{"compound": "Ca2 Ge4 Ni3 Rh1", "space_group": "P-4m2, No. 115", "method": "DFT (r2SCAN)", "energy of formation [eV/atom]": -0.61}
{"compound": "GeS(100)/Ge2Sb2Te5(0001)", "method": "r2SCAN+rVV10 with HSE06 band edges", "valence offset (film less substrate) [eV]": -0.39, "conduction offset (film less substrate) [eV]": 0.97}
{"compound": "La2 Mn1 O2 Se2", "space_group": "Cmc2_1, No. 36", "method": "hybrid DFT (HSE06)", "computed band gap [eV]": 2.69}
{"compound": "I1 O1 Pm1", "space_group": "P4/nmm, No. 129", "method": "r2SCAN+rVV10", "field gradient Vzz (O) [×10²¹ V/m²]": 0.58, "field gradient's asymmetry (O)": 0.00, "quadrupole coupling size (O) [MHz]": 0.360, "highest NQR line (O) [MHz]": 0.108, "field gradient Vzz (I) [×10²¹ V/m²]": -5.50, "field gradient's asymmetry (I)": 0.00}
{"compound": "YPd2Cu2Ag", "space_group": "Imm2", "method": "DFT (r2SCAN)", "elastic constant (C11) [GPa]": 208, "elastic constant (C12) [GPa]": 82.6, "elastic constant (C13) [GPa]": 109, "elastic constant (C22) [GPa]": 204, "elastic constant (C23) [GPa]": 96.7, "elastic constant (C33) [GPa]": 188}
{"compound": "Rb2KScF6", "space_group": "I4/m", "system": "(112) surface, ending in 2 F over F", "method": "DFT (r2SCAN)", "filled surface states above valence top [eV]": 0.61, "empty surface states below conduction bottom [eV]": 0.34, "tensile surface stress averaged over directions [N/m]": -0.2}
{"compound": "P1 S2 Se2 Y1", "space_group": "P-1, No. 2", "system": "evaluated at temperature T = 600 K", "method": "r2SCAN+rVV10", "frequency below which heat is carried in 100 nm grains (50%) [cm-1]": 34, "frequency below which heat is carried in 100 nm grains (90%) [cm-1]": 109}
{"compound": "Au1 Hf1 Ti2", "space_group": "P4/mmm, No. 123", "method": "DFT (r2SCAN)", "density of states within about 0.2 eV of the Fermi level [states/eV per atom]": 0.936, "mean Fermi velocity [10⁵ m/s]": 2.327}